{"formula": "SeS", "sg": "P1", "xc": "r²SCAN+rVV10 and r²SCAN", "remark": "signs depend on the cell's orientation", "piezoelectric stress coefficient e11 [C m⁻²]": -0.53, "piezoelectric stress coefficient e12 [C m⁻²]": 0.23, "piezoelectric stress coefficient e13 [C m⁻²]": -0.06, "piezoelectric stress coefficient e14 [C m⁻²]": -0.05, "piezoelectric stress coefficient e15 [C m⁻²]": -0.02, "piezoelectric stress coefficient e16 [C m⁻²]": -0.03}